First-principles data

With PBE+D3(BJ), we obtain for SnMoS4 (P-6m2) a unit cell volume of 116.8 Å³ and a number of atoms in the cell of 6.

With r2SCAN meta-GGA, we obtain for IrSrBa₂O₆ (#12) a unit cell volume (Z = 2) of 313.8 Å³ and a volume per atom of 15.69 Å³.

Calculations on CuNbVO6 (P1) with HSE06 hybrid DFT yield a unit-cell volume (9 atoms) of 128.4 Å³.

With PBEsol, at 300 K with vibrations, on the crystal relaxed again in that, we obtain for Zn₂Ca (#74) a unit cell volume (12 atoms) of 245.9 Å³ and a volume per atom of 20.49 Å³.

With r2SCAN meta-GGA, we obtain for Nb₅N₂ (#2) a conventional cell volume (Z = 10) of 992.6 Å³.

Calculations on BaY4Ge3Si2O17 (P-1) with HSE06 hybrid DFT yield a unit cell volume (Z = 2) of 754.4 Å³ and a volume per atom of 13.97 Å³.

Calculations on AlCa₂O₃F (#129) with r2SCAN meta-GGA yield a cell volume V of 162.7 Å³ and a number of formula units Z of 2.

With PBE+U, we obtain for K2LiNiF6 (Fm-3m) a unit cell volume (Z = 4) of 523.2 Å³ and a volume per atom of 13.08 Å³.

With r2SCAN meta-GGA, we obtain for SrInO2(NO2) (P1) a volume of the unit cell of 194.6 Å³ and a number of formula units Z of 2.

Calculations on Ni₇Co₂ (#162) with DFT (PBEsol) yield a unit cell volume (9 atoms) of 93.33 Å³.

Calculations on AlFe₃La (#129) with DFT (PBE) yield a volume of the conventional unit cell of 179.0 Å³, a number of atoms in the cell of 10 and a volume per atom of 17.90 Å³.

With DFT-LDA, we obtain for AlTe (R-3m) a volume of the unit cell (hexagonal axes, Z = 6) of 361.2 Å³.

With DFT (PBEsol), we obtain for Bi₃Pd₄ (#139) a volume of the conventional unit cell (14 atoms) of 273.8 Å³.

With r2SCAN+rVV10, we obtain for Ru₂OBr₂Cl₄ (#12) a volume of the conventional unit cell of 396.0 Å³ and a number of atoms in the cell of 18.

With r2SCAN meta-GGA, we obtain for SnRb₃F₇ (#8) a volume of the conventional unit cell (22 atoms) of 419.1 Å³.

Calculations on Cu₂O (#227) with PET-OMAD-S (machine-learned potential) yield a unit cell volume of 582.4 Å³, a number of atoms in the cell of 24 and a volume per atom of 24.27 Å³.

Calculations on Ag₃PtCa₄ (#6) with r2SCAN meta-GGA yield a unit cell volume of 204.2 Å³ and a number of formula units Z of 1.

Calculations on Co₃Mn₈Nb (#156) with SevenNet-l3i5 (machine-learned potential) yield a unit cell volume of 140.3 Å³, a number of formula units Z of 1 and a volume per atom of 11.69 Å³.

Calculations on ZnCd₂MgTe₄ (#8) with BEEF-vdW yield a volume of the unit cell (16 atoms) of 558.1 Å³.

With r2SCAN meta-GGA, we obtain for Mg2Hg3SeTe4 (Immm) a volume of the conventional unit cell of 533.2 Å³, a number of formula units Z of 2 and a volume per atom of 26.66 Å³.

With r2SCAN meta-GGA, we obtain for AlFeB (#63) a unit cell volume (12 atoms) of 120.6 Å³ and a volume per atom of 10.05 Å³.

Calculations on inverse perovskite InSc₃N with PET-OMat-S (machine-learned potential) yield a unit cell volume (Z = 1) of 89.48 Å³.

Calculations on Sn₂SSe (#166) with PET-OMat-S (machine-learned potential) yield a cell volume V (hexagonal axes) of 316.4 Å³ and a number of atoms in the cell of 12.

With PET-OMat-S (machine-learned potential), we obtain for SrFe2HfO6 (R32) a unit cell volume (hexagonal axes, Z = 3) of 355.2 Å³ and a volume per atom of 11.84 Å³.